| Formula | Space group | Functional | Result |
|---|---|---|---|
| SrCa2N | R-3m, #166 | r2SCAN+rVV10 | volume of the unit cell (hexagonal axes) 356.5 Å³; number of atoms in the cell 12 |
| PtAu3B4 | C222, #21 | DFT-r2SCAN | unit-cell volume (16 atoms) 229.4 Å³ |